r2SCAN+U, with Yb³⁺ and U = 3 eV gives LiYbF4 [I4_1/a, #88] (U: 3, valence: 3) a band gap with the 4f electrons by r2SCAN+U of 3.74 eV.